Fe3GaN in R-3m by r2SCAN → solar-weighted absorptance of an optically thick sample 49 %, VLT (10 nm film) 29 %, bandwidth of hyperbolic dispersion 0.00 eV, average interband ε₂ between 800 and 2500 nm 35